First-principles data

Within r2SCAN meta-GGA, CaPd2InGa in P4/nmm, tetragonal is found to have a convex hull distance ΔE_hull of 43 meV/atom, an atomisation energy per atom of 3.84 eV/atom, an electronic density of states at the Fermi level N(E_F) of 0.46 per eV per atom, a Sommerfeld constant without mass enhancement of 5.45 mJ/(mol K²) and a theoretical density of 7.13 g/cm^3.

Within r2SCAN meta-GGA, CaLa2Y in R-3m, rhombohedral is found to have a convex hull distance ΔE_hull of 40 meV/atom, an atomisation energy per atom of 3.48 eV/atom, an electronic density of states at the Fermi level N(E_F) of 1.03 per eV per atom, a Sommerfeld constant without mass enhancement of 9.76 mJ/(mol K²) and a theoretical density of 4.45 g/cm^3.

TiAu4Zn5 in P4/mmm, tetragonal was studied in r2SCAN meta-GGA, where its convex hull distance ΔE_hull equals 52 meV/atom, its atomisation energy per atom equals 2.80 eV/atom, its electronic density of states at the Fermi level N(E_F) equals 0.28 per eV per atom, its Sommerfeld constant without mass enhancement equals 6.5 mJ/(mol K²), its theoretical density equals 12.36 g/cm^3 and its formation energy with SOC equals -0.232 eV/atom.

ordered InTe0.5S2.5 in P1, triclinic was studied in r2SCAN+rVV10, where its S_vib(50 K) equals 25.6 J/(mol K), its S_vib(100 K) equals 56.8 J/(mol K), its S_vib(200 K) equals 106.8 J/(mol K), its S_vib(298 K) equals 141.6 J/(mol K), its S_vib(600 K) equals 208.0 J/(mol K) and its S_vib(1000 K) equals 258.4 J/(mol K).

Within r2SCAN meta-GGA, Zr2Pt9Al in P4/mmm, tetragonal is found to have a convex hull distance ΔE_hull of 0.0 meV/atom, an atomisation energy per atom of 6.50 eV/atom, an electronic density of states at the Fermi level N(E_F) of 0.32 per eV per atom, a Sommerfeld constant without mass enhancement of 8.9 mJ/(mol K²), a theoretical density of 17.26 g/cm^3 and a formation energy with SOC of -0.963 eV/atom.

amorphous Fe65Co17Nb13Zr5 alloy was studied in r2SCAN meta-GGA (remark: a learned potential made the glass; some cells are partly ordered), where its vibrational contribution to the entropy at 300 K equals 3.75 k_B per atom and its zero point energy E_ZP equals 34.4 meV/atom.

NiSe2Cl in C2/m, monoclinic was studied in r2SCAN+rVV10, where its convex hull distance ΔE_hull equals 99 meV/atom, its atomisation energy per atom equals 3.36 eV/atom, its electronic density of states at the Fermi level N(E_F) equals 0.14 per eV per atom, its Sommerfeld constant without mass enhancement equals 1.28 mJ/(mol K²) and its theoretical density equals 5.25 g/cm^3.

Within r2SCAN+rVV10, La6In2NF in Fm-3m, cubic is found to have a convex hull distance ΔE_hull of 4 meV/atom, an atomisation energy per atom of 4.93 eV/atom, an electronic density of states at the Fermi level N(E_F) of 0.58 per eV per atom, a Sommerfeld constant without mass enhancement of 13.7 mJ/(mol K²) and a theoretical density of 6.83 g/cm^3.

Within r2SCAN meta-GGA, Ni5AlP2 in Immm is found to have a convex hull distance ΔE_hull of 82 meV/atom, an atomisation energy per atom of 4.68 eV/atom, an electronic density of states at the Fermi level N(E_F) of 0.57 per eV per atom, a Sommerfeld constant without mass enhancement of 10.72 mJ/(mol K²) and a theoretical density of 6.77 g/cm^3.

BaGa2As2O7 in R32 was studied in r2SCAN, harmonic, at constant volume, where its harmonic heat capacity C_V at 298 K (r2SCAN) equals 230 J/(mol K).

Within r2SCAN+rVV10, YbInBr4 in P2/m, monoclinic is found to have a convex hull distance ΔE_hull of 71 meV/atom, an atomisation energy per atom of 3.31 eV/atom, an electronic density of states at the Fermi level N(E_F) of 1.15 per eV per atom, a Sommerfeld constant without mass enhancement of 16.26 mJ/(mol K²), a theoretical density of 5.13 g/cm^3 and a formation energy with SOC of -1.513 eV/atom.

Ca2TiRh5Si2 in P4/mbm was studied in r2SCAN meta-GGA, where its convex hull distance ΔE_hull equals 61 meV/atom, its atomisation energy per atom equals 5.36 eV/atom, its electronic density of states at the Fermi level N(E_F) equals 0.30 per eV per atom, its Sommerfeld constant without mass enhancement equals 7.1 mJ/(mol K²) and its theoretical density equals 7.25 g/cm^3.